Computed values

At the r²SCAN level, In substituting for Zn in LaZnNiGe2 (I-4m2) (1 in 5) shows a ΔE_sub of 0.8 eV.
At the r²SCAN level, NbCrNi6 (No. 25) shows a mean atomic volume of 12 Å³/atom.